Crystal & Space group & System & Theory & Remark & Result \\
\hline
Al$_6$La$_4$O$_{15}$ & No. 15 & - & r²SCAN shifted to the HSE06 gap & - & refractive index at long wavelengths 1.80; electronic permittivity 3.23; refractive index at 589 nm 1.82; birefringence at long wavelengths 0.016; birefringence at 589 nm 0.016; Abbe number 49 \\
SrNb2O4 & Pbcm & electrons & HSE06 + spin-orbit coupling & - & highest power factor over relaxation time (300 K) 18 ×10¹⁰ W/(m K² s); highest power factor over relaxation time (600 K) 34 ×10¹⁰ W/(m K² s); highest power factor over relaxation time (900 K) 46 ×10¹⁰ W/(m K² s) \\
CeNaS$_4$Sr$_2$ & No. 10 & - & r²SCAN+rVV10 & - & electron density of states mass 0.78 m_e; effective density of conduction states at 300 K 1.7e+19 per cm³; distance to the next conduction band of its spin 0.48 eV; hole density of states mass 30 m_e; effective density of valence states at 300 K 4.1e+21 per cm³; distance to the next valence band of its spin 1.56 eV \\
NiAgBi4 & P4/mmm & - & WC & - & density of states within about 0.2 eV of the Fermi level 0.418 states/eV per atom \\
tetragonal Ni$_3$P (100)/cubic SrTiO$_3$ (100) & - & - & r²SCAN+rVV10 & - & shortest distance across 1.88 Å; interface dipole 0.476 eV \\
Ni$_2$Sc$_2$Zn$_3$ & No. 12 & - & DFT (r2SCAN) & - & volume 15.3 Å³/atom \\
AsCrMn & No. 216 & - & DFT (r2SCAN) & - & volume 16.4 Å³/atom \\
CuIr$_2$Rh & No. 12 & - & DFT (r2SCAN) & - & volume 13.5 Å³/atom \\
Al$_3$Ga$_2$Sr$_2$ & No. 12 & - & DFT (r2SCAN) & - & states at the Fermi level 0.40 per eV per atom \\
C$_5$H$_8$Cl$_3$MnNO & No. 14 & - & r²SCAN+rVV10 & - & field gradient Vzz (N) 1.72 ×10²¹ V/m²; field gradient's asymmetry (N) 0.06; quadrupole coupling size (N) 0.849 MHz; highest NQR line (N) 0.649 MHz; field gradient Vzz (Mn) 1.98 ×10²¹ V/m²; field gradient's asymmetry (Mn) 0.48 \\
H$_3$S$_2$Tl & No. 2 & - & r²SCAN+rVV10 & - & electron mass (at 18° from [101]) 0.56 m_e; electron mass (at 15° from [11−1]) 0.67 m_e; electron mass (at 21° from [1−10]) 1.2 m_e \\
LaNiGa2Al4 & P4/mmm & - & DFT (r2SCAN) & - & mean Bader basin volume (La) 22.3 Å³; mean Bader basin volume (Ni) 29.1 Å³; mean Bader basin volume (Ga) 26.0 Å³; mean Bader basin volume (Al) 10.0 Å³ \\
Li$_2$O$_8$W$_2$Zn & No. 2 & temp. 600 K & DFT (r2SCAN) & - & lattice thermal conductivity 1.9 W/(m K); isotopically pure lattice thermal conductivity 1.9 W/(m K); lattice thermal conductivity in 100 nm grains 1.8 W/(m K); lattice thermal diffusivity 0.53 mm²/s; isochoric heat capacity 3.62 MJ/(m³ K); heat capacity weighted anharmonic linewidth percent of frequency 7.9 \\
Rb$_2$ScTbTe$_4$ & No. 10 & Sc vacancy & r²SCAN+rVV10 with HSE06 band edges & further charges may be stable & unpaired electrons (charge +1) 0.00; unpaired electrons (charge -2) 1; unpaired electrons (charge -3) 0.00 \\
P42/mnm GeO2(110) on R3c Ag3AsSe3(11-20) & - & - & r²SCAN+rVV10 with HSE06 band edges & - & valence offset (film less substrate) -3.21 eV; conduction offset (film less substrate) -0.80 eV \\
LaZn9In2 & R-3m & - & DFT (r2SCAN) & - & mean Bader basin volume (La) 22.3 Å³; mean Bader basin volume (Zn) 16.1 Å³; mean Bader basin volume (In) 22.6 Å³ \\
Cl$_8$Li$_3$MnTl$_3$ & No. 166 & - & r²SCAN+U+rVV10 & - & net moment 0.00 μB/atom \\
Bi2Te2Se on MoTeS & - & - & r²SCAN+rVV10 with HSE06 band edges & - & electron barrier from the lower sheet into the upper -0.283 eV \\
Ac$_2$Br$_2$MgN$_2$ & No. 139 & - & r²SCAN+rVV10 & - & nearest neighbours (Mg–N) 2.13 Å; nearest neighbours (Ac–N) 2.66 Å; nearest neighbours (Mg–Br) 3.08 Å \\
pyroxene-type BiGaO$_3$ (010)/rhombohedral MgB$_9$N (0001) & - & - & r²SCAN+rVV10 & - & work of separation 1.21 J/m²; shortest distance across 1.39 Å; interface dipole -1.68 eV \\
At$_3$P & No. 148 & - & HSE06+D3(BJ) & - & calculated smallest direct gap 2.231 eV \\
Ge$_3$O$_8$Sn & No. 71 & Sn vacancy & r²SCAN with HSE06 band edges & - & unpaired electrons (charge -4) 0.00 \\
wurtzite InN & P63mc & +3.38% shear strain between [1-100] and [11-20] & DFT (LDA) & - & energy relative to the unstrained cell 2.718 meV/atom; shear stress 1.709 GPa \\
CaLaCuTe3 & P21/m & (010) surface, 8.6 Å film & DFT (r2SCAN) & - & surface energy 0.56 J/m2 \\